Computed values

## monoclinic Ga<sub>2</sub>AlInO<sub>6</sub> [Cm, monoclinic]
r²SCAN+rVV10 results
unit cell volume: 218.9 Å³
number of formula units Z: 2
volume per atom: 10.95 Å³

## cubic InTe [Pm-3m, cubic]
r2SCAN results
unit cell volume: 57.52 Å³
number of atoms in the cell: 2

## monoclinic Ca<sub>2</sub>NaSbBr<sub>8</sub> [P2/m, monoclinic]
r²SCAN+rVV10 results
unit cell volume (12 atoms): 380.4 Å³
volume per atom: 31.70 Å³

## tetragonal In<sub>2</sub>GeTe [I-42d, tetragonal]
r²SCAN+rVV10 results
unit cell volume: 516.3 Å³
number of atoms in the cell: 16

## monoclinic W<sub>3</sub>In<sub>2</sub>Li<sub>2</sub>TeO<sub>16</sub> [P2, monoclinic]
r2SCAN results
unit cell volume (24 atoms): 278.2 Å³
volume per atom: 11.59 Å³

## rhombohedral ordered Sc<sub>0.4</sub>In<sub>0.2</sub>Al<sub>0.4</sub>N [R-3m, rhombohedral]
PET-OMAD-S (machine-learned potential) results
unit cell volume (hexagonal axes, 30 atoms): 308.1 Å³

## orthorhombic Al<sub>5</sub>Rh<sub>6</sub>Hf [Cmmm, orthorhombic]
SevenNet-0 (machine-learned potential) results
unit cell volume (Z = 2): 341.4 Å³
volume per atom: 14.22 Å³

## triclinic KHSeO<sub>3</sub> [P-1, triclinic]
r²SCAN+D4 results
unit cell volume: 166.9 Å³
number of formula units Z: 2

## orthorhombic AlInBaSi [Ibca, orthorhombic]
r2SCAN results
unit cell volume (Z = 16): 1704 Å³
volume per atom: 26.62 Å³

## Sn7Si [Cm]
AM05 results
unit cell volume: 529.3 Å³
number of atoms in the cell: 16
volume per atom: 33.08 Å³

## tetragonal AlEuLaO<sub>4</sub> [I4mm, tetragonal]
r2SCAN results
unit cell volume: 175.6 Å³
number of formula units Z: 2

## tetragonal Bi<sub>2</sub>CdSrRb<sub>2</sub> [P-4m2, tetragonal]
PET-OMAD-S (machine-learned potential) results
unit cell volume (Z = 1): 236.4 Å³

## tetragonal Co<sub>4</sub>MnCrSi<sub>2</sub> [P4/mmm, tetragonal]
PBE results
unit cell volume: 89.28 Å³
number of atoms in the cell: 8
volume per atom: 11.16 Å³

## cubic BiHgLi [F-43m, cubic]
r²SCAN+rVV10 results
unit cell volume (12 atoms): 320.5 Å³

## orthorhombic ordered AlP<sub>0.5</sub>As<sub>0.25</sub>Sb<sub>0.25</sub> [Pmm2, orthorhombic]
SevenNet-l3i5 (machine-learned potential) results
unit cell volume: 189.0 Å³
number of atoms in the cell: 8

## tetragonal Al<sub>7</sub>IrY<sub>2</sub>Ge<sub>4</sub> [P-42<sub>1</sub>m, tetragonal]
r2SCAN results
unit cell volume (28 atoms): 532.6 Å³
volume per atom: 19.02 Å³

## cubic SnSiC<sub>4</sub>P<sub>8</sub> [P-43m, cubic]
TM results
unit cell volume: 839.3 Å³
number of formula units Z: 1

## monoclinic YK<sub>3</sub>F<sub>6</sub> [P2<sub>1</sub>/c, monoclinic]
BLYP results
unit cell volume (Z = 2): 399.6 Å³

## cubic PdLi<sub>2</sub>Sb [F-43m, cubic]
r2SCAN results
unit cell volume (16 atoms): 255.2 Å³

## orthorhombic ZrY<sub>2</sub>Ba<sub>2</sub>Li<sub>3</sub>KO<sub>9</sub> [C222<sub>1</sub>, orthorhombic]
r2SCAN results
unit cell volume (72 atoms): 1025 Å³

## HgZnSe2 [P63mc]
LDA results
unit cell volume: 198.6 Å³
number of formula units Z: 2

## cubic Li<sub>3</sub>N [Pm-3m, cubic]
LDA results
unit cell volume (4 atoms): 57.16 Å³
volume per atom: 14.29 Å³

## tetragonal RuNbSi<sub>2</sub> [P4/nmm, tetragonal]
r2SCAN results
unit cell volume (8 atoms): 119.4 Å³

## tetragonal AlGa<sub>2</sub> [P4/mmm, tetragonal]
r2SCAN results
unit cell volume (Z = 1): 53.25 Å³